compound  symmetry  functional  remark  magnetic moment per atom [Bohr magnetons per atom]  lab value
Co2NiTa  I-4m2  r²SCAN  -  0.52  -
MgYZn4  P6/mmm  r²SCAN  -  0.00  -
BiTa6W  Pm-3  r²SCAN  -  0.00  -
Au3Sb4Tm3  I-43d  HSE06  4f moments left out  0.00  -
TiO2  Pmmn  B3LYP  -  0.00  -
Pu3SeBr7  P3m1  r²SCAN+rVV10  -  1.36  -
Ag7AlF12  P-1  r²SCAN  -  0.00  -
Fe3PtN  Pm-3m  TPSS  -  1.64  saturation moment per atom 1.55 μB